LiNi2P2 (I4/mmm) by DFT (r2SCAN) -> average net Bader charge per Li atom 0.89 e, average net Bader charge per Ni atom 0.08 e, average net Bader charge per P atom -0.52 e
RbGeTaSe5 (P-1) by r²SCAN+rVV10 -> average net Bader charge per Rb atom 0.84 e, average net Bader charge per Ge atom 1.00 e, average net Bader charge per Ta atom 1.95 e, average net Bader charge per Se atom -0.76 e
Sr5MnN5 (C2/m) by DFT (r2SCAN) -> average net Bader charge per Sr atom 1.37 e, average net Bader charge per Mn atom 1.52 e, average net Bader charge per N atom -1.61 e
V2FeB2 (Immm) by DFT (r2SCAN) -> average net Bader charge per V atom 1.14 e, average net Bader charge per Fe atom -0.21 e, average net Bader charge per B atom -1.04 e
ordered LaSb0.75As0.25 (Cmmm) by r²SCAN+rVV10 -> average net Bader charge per La atom 1.62 e, average net Bader charge per Sb atom -1.59 e, average net Bader charge per As atom -1.71 e
ScCo3GeC (P6/mmm) by DFT (r2SCAN) -> average net Bader charge per Sc atom 1.59 e, average net Bader charge per Co atom -0.08 e, average net Bader charge per Ge atom -0.32 e, average net Bader charge per C atom -1.02 e
KYTi2O6 (C2/c) by DFT (r2SCAN) -> average net Bader charge per K atom 0.86 e, average net Bader charge per Y atom 2.27 e, average net Bader charge per Ti atom 2.25 e, average net Bader charge per O atom -1.27 e
NiSn(BO3)2 (R-3) by r²SCAN+U -> average net Bader charge per Ni atom 1.42 e, average net Bader charge per Sn atom 2.65 e, average net Bader charge per B atom 2.42 e, average net Bader charge per O atom -1.49 e
Sc2ZrAs3 (Pnma) by DFT (r2SCAN) -> average net Bader charge per Sc atom 1.65 e, average net Bader charge per Zr atom 1.75 e, average net Bader charge per As atom -1.69 e
ordered Rb1.5Na0.5CeSe3 (C2/m) by r²SCAN+rVV10 -> average net Bader charge per Rb atom 0.79 e, average net Bader charge per Na atom 0.86 e, average net Bader charge per Ce atom 1.87 e, average net Bader charge per Se atom -1.16 e
SrLaIr4Ge4 (P4/mmm) by DFT (r2SCAN) -> average net Bader charge per Sr atom 1.40 e, average net Bader charge per La atom 1.61 e, average net Bader charge per Ir atom -0.85 e, average net Bader charge per Ge atom 0.10 e
InGa5 (P4/mmm) by DFT (r2SCAN) -> average net Bader charge per In atom 0.12 e, average net Bader charge per Ga atom -0.02 e